Computed values

According to DFT (r2SCAN), AlGe₃Sr₂ (space group Fmmm, #69) has a 3p orbital population per Al atom (occupied states) of 2.4, an occupied Al 3p band centre relative to E_F of -3.45 eV, a 4s orbital population per Ge atom (occupied states) of 1.4, an occupied Ge 4s band centre relative to E_F of -8.95 eV, a 4p orbital population per Ge atom (occupied states) of 3.3 and an occupied Ge 4p band centre relative to E_F of -3.00 eV.